PbSn in R-3m was studied in MACE-MPA-0 (machine-learned potential), where its unit cell volume (hexagonal axes) equals 179.1 Å³, its number of atoms in the cell equals 6 and its volume per atom equals 29.86 Å³.
Be<sub>2</sub>AlB<sub>2</sub> in R-3m was studied in DFT-r2SCAN, where its unit cell volume (hexagonal axes, Z = 6) equals 269.7 Å³.
Within DFT-PBEsol, boron nitride in P6<sub>3</sub>/mmc is found to have a unit cell volume (4 atoms) of 21.39 Å³.
Within DFT-r2SCAN, VMnAs<sub>2</sub> in P-3m1 is found to have a unit cell volume (4 atoms) of 66.72 Å³ and a volume per atom of 16.68 Å³.
BiScO4 in P2/c was studied in r2SCAN+rVV10, where its unit cell volume (Z = 2) equals 150.0 Å³.
Within Stillinger-Weber (force field), Hg3SSeTe in No. 156 is found to have a unit cell volume of 172.3 Å³ and a number of formula units Z of 1.
Cu<sub>2</sub>AuSn in Pmmn was studied in DFT-r2SCAN, where its unit cell volume equals 125.7 Å³ and its number of formula units Z equals 2.
Sr<sub>2</sub>HfTiO<sub>6</sub> in Amm2 was studied in DFT-PBEsol, where its unit cell volume equals 258.8 Å³, its number of atoms in the cell equals 20 and its volume per atom equals 12.94 Å³.
TaNbV<sub>2</sub>N<sub>4</sub> in Pmm2 was studied in DFT-PBEsol, where its unit cell volume (8 atoms) equals 76.73 Å³ and its volume per atom equals 9.592 Å³.
Within r2SCANh, CaBi<sub>4</sub>Nb<sub>2</sub>O<sub>11</sub>Te in Pmc2<sub>1</sub> is found to have a unit cell volume (38 atoms) of 575.7 Å³.
A15 vanadium-gallium was studied in DFT-PBEsol, where its unit cell volume equals 106.6 Å³ and its number of atoms in the cell equals 8.
Within DFT-r2SCAN, Hf2TiSiO8 in I-4 is found to have a unit cell volume of 244.3 Å³ and a number of atoms in the cell of 24.
Nb2AuZn in P21/m was studied in DFT-r2SCAN, where its unit cell volume equals 133.7 Å³, its number of formula units Z equals 2 and its volume per atom equals 16.71 Å³.
BaAs in P-1 was studied in PET-OMat-S (machine-learned potential), where its unit cell volume (Z = 2) equals 137.5 Å³.
Within MACE-MPA-0 (machine-learned potential), cubic antiperovskite Sr<sub>3</sub>SnO is found to have a unit cell volume (Z = 1) of 137.4 Å³ and a volume per atom of 27.49 Å³.
Within r2SCAN+rVV10, KVS<sub>2</sub> in C2/c is found to have a unit cell volume (32 atoms) of 811.8 Å³.
Within OFR2, rock-salt palladium monohydride is found to have a unit cell volume of 68.00 Å³ and a number of formula units Z of 4.
Within SevenNet-l3i5 (machine-learned potential), Sc3BiS2 in Immm is found to have a unit cell volume of 248.9 Å³, a number of formula units Z of 2 and a volume per atom of 20.74 Å³.
Tl<sub>2</sub>Cu<sub>2</sub>PuS<sub>4</sub> in C2/m was studied in DFT-r2SCAN, where its unit cell volume equals 407.2 Å³ and its number of atoms in the cell equals 18.
Within DFT-PBEsol, Mg<sub>2</sub>Pt<sub>3</sub>Pd<sub>8</sub> in P-1 is found to have a unit cell volume of 192.7 Å³ and a number of atoms in the cell of 13.
Within SevenNet-l3i5 (machine-learned potential), Al2GeSiO7 in Cm is found to have a unit cell volume (Z = 2) of 236.4 Å³.
Within SCAN, Ta<sub>2</sub>HfB<sub>6</sub> in P6/mmm is found to have a unit cell volume (Z = 1) of 83.18 Å³ and a volume per atom of 9.242 Å³.
Within MACE-MPA-0 (machine-learned potential), tantalum disilicide in Fddd is found to have a unit cell volume (Z = 8) of 348.4 Å³.
TaTiNb<sub>5</sub>V<sub>5</sub> in P2/m was studied in PET-OMAD-S (machine-learned potential), where its unit cell volume (12 atoms) equals 187.3 Å³.